| formula | symmetry | functional | result |
|---|---|---|---|
| SnSb | P-3m1 | rVV10 | unit cell volume 380.6 Å³; number of atoms in the cell 12 |
| GaAlSb₂ | R3m | HSE06+D3 | unit cell volume (hexagonal axes) 334.6 Å³; number of formula units Z 3; volume per atom 27.88 Å³ |
| BiNbO₄ | Cmmm | DFT-PBEsol | unit cell volume (Z = 2) 168.2 Å³; volume per atom 14.02 Å³ |
| Zr₃ScAg₄ | I4mm | DFT-PBEsol | unit cell volume 309.0 Å³; number of formula units Z 2; volume per atom 19.31 Å³ |
| Rh4O3 | P-4m2 | DFT-r2SCAN | unit cell volume (Z = 1) 82.18 Å³; volume per atom 11.74 Å³ |
| Rb₂CuF₄ | I4/mmm | DFT-r2SCAN | unit cell volume (Z = 2) 235.2 Å³ |
| Ca₃BiH₄ | P4/mmm | DFT-r2SCAN | unit cell volume 137.7 Å³; number of formula units Z 1 |
| TiNbFe₂ | P4/mmm | DFT-r2SCAN | unit cell volume 56.36 Å³; number of atoms in the cell 4 |
| RuNi₃Cu₃Al | R3m | DFT-PBEsol | unit cell volume (hexagonal axes) 277.3 Å³; number of formula units Z 3 |
| Zn2HgS3 | Cmc21 | Stillinger-Weber (force field) | unit cell volume 514.3 Å³; number of formula units Z 4; volume per atom 21.43 Å³ |
| Lu₂SeO₅ | Aem2 | r2SCAN+rVV10 | unit cell volume 865.7 Å³; number of atoms in the cell 64 |
| Co₂Al₂S₅ | P2/c | r2SCAN+rVV10 | unit cell volume (18 atoms) 331.7 Å³ |
| MgCd₂Sn₂S₅ | R3̄m | DFT-PBEsol | unit cell volume (hexagonal axes) 625.9 Å³; number of atoms in the cell 30; volume per atom 20.86 Å³ |
| La₄Si₃O₁₂ | R3̄ | DFT-PBE | unit cell volume (hexagonal axes) 633.0 Å³; number of atoms in the cell 57 |
| SrCa2Mg6Sb6 | P-31m | DFT-r2SCAN | unit cell volume (15 atoms) 437.7 Å³ |
| CsRbSc₂S₄ | Pm | DFT-r2SCAN | unit cell volume 202.1 Å³; number of formula units Z 1 |